Computed values

1. L12 MnZn3 (Pm-3m): LDA (VWN) (remark: not the ground state) total spin moment 2.53 μB/formula unit
2. rocksalt-derived Mg2NbN3 (C2/m): DFT-r2SCAN total spin moment 0.00 μB per formula unit
3. Li2MnBr5 (Cm): r²SCAN+U+rVV10 total spin moment 0.00 μB/formula unit
4. Sr2CoPd3Ga4 (P-4m2): PBEsol+SOC net moment 0.11 μB/formula unit
5. Ti3Ag5Au2C2 (P-3m1): DFT-r2SCAN magnetic moment 0.00 μB per formula unit
6. Cu2HgSiSeS3 (Pmn21): r²SCANh total magnetic moment 0.00 μB per formula unit
7. α-GaGeTe: r²SCAN+rVV10 net magnetic moment 0.00 μB per formula unit
8. ZnMnO2 (P3m1): DFT-r2SCAN net moment per formula unit 0.00 μB
9. half-Heusler IrMnSb: DFT-PBE total magnetic moment 3.21 μB per formula unit
10. HfTc2Si (Fm-3m): DFT-r2SCAN total spin moment per formula unit 0.00 μB
11. Mn2PtGe (P4/mmm): r²SCAN+SOC (remark: other calculations of this phase find no net moment) total magnetic moment 7.87 μB per formula unit
12. double perovskite LiBa2OsO6: DFT-PBE total magnetic moment 0.00 μB/formula unit
13. K2Cd2PuTe4 (C2/m): r²SCAN+rVV10 net moment 0.00 μB/formula unit
14. Y27SiB53 (P-6m2): DFT-r2SCAN total magnetic moment 0.00 μB per formula unit
15. Y3Ni2PdBi3 (Pmm2): r²SCAN+rVV10 net magnetic moment 0.00 μB per formula unit
16. NaCrSe2 (R-3m): DFT-PBEsol net magnetic moment 3.0 μB per formula unit
17. NaMo2O4 (P21/m): DFT-PBEsol magnetic moment per formula unit 0.00 μB
18. Sn4Ta2O9 (P3m1): r²SCAN+rVV10 total magnetic moment per formula unit 0.00 μB
19. OsF6 (R-3): rVV10 (remark: another spin order may be lower) magnetic moment per formula unit 2.00 μB
20. tetragonal Mo5Si3: r²SCAN0 total magnetic moment 1.16 μB/formula unit
21. TaSe2S (P21/m): r²SCAN+rVV10 total magnetic moment per formula unit 0.00 μB
22. ZnGeI4 (Pm): r²SCAN+D4 net moment 0.00 μB/formula unit
23. TlBiS2 (R3m): DFT-r2SCAN total spin moment 0.00 μB/formula unit
24. MnPt2Zn (P4/mmm): DFT-r2SCAN net magnetic moment 0.00 μB per formula unit